[DFT (r2SCAN)] Ti5WZn4 [P4/mmm]: principal component of the electric field gradient at the tungsten site = 24.7 ×10²¹ V/m², quadrupole asymmetry parameter for tungsten = 0.12
[DFT (r2SCAN)] V₄AuSiC₂ [P6̄m2]: principal component of the electric field gradient at the silicon site = -6.95 ×10²¹ V/m², quadrupole asymmetry parameter for silicon = 0.00, quadrupole asymmetry parameter for carbon = 0.00
[DFT (r2SCAN)] Ba₂ZnH₆ [Fm3̄m]: principal component of the electric field gradient at the barium site = 0.00 ×10²¹ V/m², principal component of the electric field gradient at the zinc site = 0.00 ×10²¹ V/m², principal component of the electric field gradient at the hydrogen site = 0.17 ×10²¹ V/m², quadrupole asymmetry parameter for hydrogen = 0.00, magnitude of C_Q(H) = 0.012 MHz, highest zero-field quadrupole resonance frequency of the H nuclei = 0.009 MHz
[r²SCAN+rVV10] V₂CSe₂ [P3̄m1]: principal component of the electric field gradient at the selenium site = -14.3 ×10²¹ V/m², quadrupole asymmetry parameter for selenium = 0.03
[DFT (r2SCAN)] BaPtAgIn [R3m]: principal component of the electric field gradient at the barium site = -11.4 ×10²¹ V/m², quadrupole asymmetry parameter for barium = 0.00, magnitude of C_Q(Ba) = 65.0 MHz, highest zero-field quadrupole resonance frequency of the Ba nuclei = 32.5 MHz, principal component of the electric field gradient at the silver site = 13.8 ×10²¹ V/m², quadrupole asymmetry parameter for silver = 0.00
[DFT (r2SCAN)] InAlO₂ [R3̄m]: principal component of the electric field gradient at the oxygen site = 1.53 ×10²¹ V/m², quadrupole asymmetry parameter for oxygen = 0.00, magnitude of C_Q(O) = 0.944 MHz, highest zero-field quadrupole resonance frequency of the O nuclei = 0.283 MHz
[r²SCAN+U] AcVAsO₆ [P312]: principal component of the electric field gradient at the arsenic site = -0.07 ×10²¹ V/m², quadrupole asymmetry parameter for arsenic = 0.73, magnitude of C_Q(As) = 0.523 MHz, highest zero-field quadrupole resonance frequency of the As nuclei = 0.284 MHz, principal component of the electric field gradient at the oxygen site = 7.62 ×10²¹ V/m², quadrupole asymmetry parameter for oxygen = 0.36
[DFT (r2SCAN)] SrAu₂Ga₅ [C2/m]: principal component of the electric field gradient at the strontium site = 4.20 ×10²¹ V/m², quadrupole asymmetry parameter for strontium = 0.58, magnitude of C_Q(Sr) = 31.0 MHz, highest zero-field quadrupole resonance frequency of the Sr nuclei = 5.02 MHz